| formula | space group | method | photon energy at which the interband ε2 reaches 1 for the best-conducting or the mean polarization [eV] |
|---|---|---|---|
| 1T-TaS2 | P-3m1 | r2SCAN, for the best-conducting or the mean polarisation | 0.60 |
| C11b MoSi₂ | - | r2SCAN, for the best-conducting or the mean polarisation | 0.78 |